Formula; Symmetry; Functional; States at the Fermi level [per eV per atom]
Mg₁₆ZnAl₁₂; I-43m; DFT-r2SCAN; 0.29
Y₃RhIr₂In₂Ge; Amm2; DFT-r2SCAN; 0.62
TaNb₃In; C2/m; DFT-r2SCAN; 0.99
Co₃Ni; Pmmn; DFT-r2SCAN; 0.54